Simulation summary

[DFT (r2SCAN)] Al₂Cu₂PdCoHf₂ (#115): unit cell volume = 119.4 Å³, number of atoms in the cell = 8
[DFT (r2SCAN)] NbTaC₂ (#187): unit cell volume (4 atoms) = 52.40 Å³
[MACE-MPA-0 (machine-learned potential)] Cu₁₆RuCo (#12): unit cell volume = 436.7 Å³, number of formula units Z = 2
[AM05] Si2GeC (P-4m2): unit cell volume = 59.84 Å³, number of atoms in the cell = 4
[r2SCANh] Ti₃GeO₈ (#10): unit cell volume (Z = 1) = 120.5 Å³
[PET-MAD-S 1.6 (machine-learned potential)] GaAlSc₂N₄ (#6): unit cell volume (16 atoms) = 200.2 Å³
[r2SCAN+rVV10] Hf₃K₄Se₁₄ (#15): unit cell volume (Z = 4) = 2423 Å³
[PET-OMat-S (machine-learned potential)] NbTa₃C₄ (#65): unit cell volume = 180.5 Å³, number of atoms in the cell = 16, volume per atom = 11.28 Å³
[hybrid DFT (HSE06)] NaS (R3m): unit cell volume (hexagonal axes) = 273.2 Å³, number of atoms in the cell = 12
[PET-OMat-S+D3(BJ) (machine-learned potential)] As₂SeSBr₂ (#6): unit cell volume (6 atoms) = 154.3 Å³
[DFT-PBEsol] zinc-blende FeN (F-43m): unit cell volume (8 atoms) = 73.41 Å³
[r2SCAN+rVV10] K3Mo10O30 (C2/m): unit cell volume = 1185 Å³, number of atoms in the cell = 86, volume per atom = 13.78 Å³
[hybrid DFT (HSE06)] Hf2Co (I4/mcm): unit cell volume (12 atoms) = 215.2 Å³
[hybrid DFT (HSE06)] VP (I41md): unit cell volume (Z = 4) = 102.2 Å³
[PET-OMat-S (machine-learned potential)] In₄PAsSb₂ (#121): unit cell volume = 1027 Å³, number of formula units Z = 4
[r2SCAN+rVV10] Ni₂CuTi₅ (#123): unit cell volume = 226.2 Å³, number of formula units Z = 2, volume per atom = 14.14 Å³
[DFT (r2SCAN)] Li2CuGeO4 (I-42m): unit cell volume (Z = 2) = 169.4 Å³, volume per atom = 10.59 Å³
[DFT-PBEsol] Hg₄BeS₂Se₃ (#44) (remark: doubtful: it relaxed to a cell whose proportions differ from the given one's by over 8%): unit cell volume = 497.5 Å³, number of formula units Z = 2
[BLYP] CrNiTe2 (R3m) (remark: doubtful): unit cell volume (hexagonal axes, Z = 3) = 341.4 Å³
[r2SCAN+rVV10] ScLaOSe₂ (#12): unit cell volume = 414.2 Å³, number of formula units Z = 4, volume per atom = 20.71 Å³
[DFT (LDA)] InGa₂N₂As (#156): unit cell volume = 94.82 Å³, number of atoms in the cell = 6, volume per atom = 15.80 Å³
[DFT (r2SCAN)] PtPdGe (#186): unit cell volume (6 atoms) = 95.94 Å³
[DFT-PBE] WTiN₂ (#166): unit cell volume (hexagonal axes) = 118.7 Å³, number of atoms in the cell = 12, volume per atom = 9.889 Å³
[DFT (r2SCAN)] NaCdP (F-43m): unit cell volume = 258.6 Å³, number of atoms in the cell = 12
[r2SCAN+rVV10] Nb₂Cu₃N₃S (#7): unit cell volume (Z = 8) = 887.0 Å³
[GFN1-xTB (tight binding)] Ga6PAs5 (Cm): unit cell volume (Z = 2) = 570.6 Å³, volume per atom = 23.77 Å³
[DFT (r2SCAN)] Tl₁₄CaSr (#187): unit cell volume (16 atoms) = 477.8 Å³, volume per atom = 29.86 Å³
[DFT (r2SCAN)] Pd₃CaP₂ (#12): unit cell volume (Z = 4) = 398.4 Å³, volume per atom = 16.60 Å³
[DFT (r2SCAN)] Eu3Gd(PO4)4 (Cm): unit cell volume = 604.8 Å³, number of atoms in the cell = 48, volume per atom = 12.60 Å³
[DFT-PBEsol] Re₃HfN₆ (#193): unit cell volume = 224.8 Å³, number of atoms in the cell = 20
[r2SCAN+rVV10] Tl2CaO4 (Fd-3m): unit cell volume = 868.0 Å³, number of formula units Z = 8
[r2SCAN+rVV10] CuAu-ordered InAlAs2 (P-4m2): unit cell volume = 100.9 Å³, number of atoms in the cell = 4